Computed values

Within SevenNet-0 (machine-learned potential), Mg2Cd4S3Se3 [P2/m, no. 10] is found to have a unit cell volume (Z = 1) of 258.1 Å³ and a volume per atom of 21.51 Å³. Within r2SCAN+U, NaFeO3 [Imma, no. 74] is found to have a unit cell volume of 208.0 Å³, a number of atoms in the cell of 20 and a volume per atom of 10.40 Å³. Within Stillinger-Weber (force field), CdHgSeTe [Pm, no. 6] is found to have a unit cell volume of 246.2 Å³ and a number of atoms in the cell of 8. Within PBE, Fe2TaSi [Fm-3m, no. 225] is found to have a unit cell volume of 200.3 Å³ and a number of atoms in the cell of 16. IrPt2Ni [Pmmm, no. 47] was studied in r2SCAN (remark: doubtful), where its unit cell volume equals 56.20 Å³ and its number of atoms in the cell equals 4. Within rVV10, AlB3As4 [C2/m] is found to have a unit cell volume of 604.5 Å³, a number of atoms in the cell of 32 and a volume per atom of 18.89 Å³. Within r2SCAN, monoclinic NbTe2 [C2/m] is found to have a unit cell volume (Z = 6) of 496.4 Å³. CoNi [R-3m, no. 166] was studied in PBEsol, where its unit cell volume (hexagonal axes) equals 62.27 Å³ and its number of atoms in the cell equals 6. FeAuAs4 [P2/m, no. 10] was studied in PBEsol, where its unit-cell volume equals 105.2 Å³ and its number of formula units Z equals 1. SrMgHfZrO6 [Pmm2, no. 25] was studied in PBEsol, where its unit cell volume equals 140.0 Å³ and its number of formula units Z equals 1. Within MACE-MPA-0 (machine-learned potential), PbAs2O6 [P-31m, no. 162] is found to have a cell volume (9 atoms) of 120.0 Å³. Within r2SCAN, ScMn3Si [P4/nmm, no. 129] is found to have a cell volume V (Z = 4) of 314.4 Å³. CoPtAl5 [Cm, no. 8] was studied in PBEsol, where its cell volume (Z = 2) equals 199.2 Å³. GdB2C [Cmmm, no. 65] was studied in r2SCAN, where its volume of the unit cell (16 atoms) equals 178.2 Å³. Within r2SCAN+D3(BJ), SNF [P-421c] (remark: doubtful: two programs disagree under rev-vdW-DF2) is found to have a unit cell volume of 336.9 Å³ and a number of atoms in the cell of 24. GdYSeS [R3m, no. 160] was studied in r2SCAN, where its unit cell volume (hexagonal axes) equals 275.0 Å³, its number of atoms in the cell equals 12 and its volume per atom equals 22.92 Å³. WOF6 [Cm, no. 8] was studied in r2SCAN+U+rVV10, where its unit cell volume (Z = 2) equals 228.3 Å³ and its volume per atom equals 14.27 Å³. CuRhP2O7 [P21] was studied in r2SCAN+rVV10, where its volume of the conventional unit cell equals 253.2 Å³ and its number of atoms in the cell equals 22. NbCr2C2 [P-3m1, no. 164] was studied in PBEsol, where its unit cell volume equals 50.55 Å³ and its number of atoms in the cell equals 5. Within PBEsol, Mo3CAs [Cmcm, no. 63] is found to have a volume of the conventional unit cell of 267.3 Å³ and a number of atoms in the cell of 20. TaZrV2N4 [Pmm2, no. 25] was studied in r2SCAN+SOC, where its unit cell volume equals 80.97 Å³, its number of atoms in the cell equals 8 and its volume per atom equals 10.12 Å³. Within r2SCAN, Heusler LiAg2In is found to have a cell volume of 283.7 Å³ and a number of atoms in the cell of 16. W2SiC [Pmm2, no. 25] was studied in PET-MAD-S 1.6 (machine-learned potential), where its unit-cell volume equals 52.09 Å³ and its number of atoms in the cell equals 4. KAu2 [Imma, no. 74] was studied in PET-OMAD-S (machine-learned potential), where its volume of the unit cell (Z = 4) equals 292.9 Å³. La2CoPtSi2 [Pmmn, no. 59] was studied in PBE, where its unit-cell volume equals 497.5 Å³ and its number of atoms in the cell equals 24. Within PET-OMat-S (machine-learned potential), USeTe [Pnma, no. 62] is found to have a volume of the unit cell (12 atoms) of 313.2 Å³. Within PET-OMAD-S (machine-learned potential), chalcopyrite CdSnAs2 [I-42d, no. 122] is found to have a cell volume of 448.1 Å³ and a number of atoms in the cell of 16. Ru5Ge [Cmmm] was studied in r2SCAN, where its volume of the conventional unit cell (12 atoms) equals 165.9 Å³. Within SG4, Ag2Te [P6_3/mmc, no. 194] is found to have a cell volume (Z = 2) of 144.7 Å³. Li2CdPbO4 [P2/m] was studied in WC, where its unit cell volume (8 atoms) equals 93.52 Å³. orthorhombic CaZrO3 [Pnma, no. 62] was studied in r2SCAN, where its unit-cell volume (20 atoms) equals 259.1 Å³ and its volume per atom equals 12.96 Å³. Pb3CdSSe3 [Cm, no. 8] was studied in PBEsol, where its cell volume (16 atoms) equals 418.3 Å³.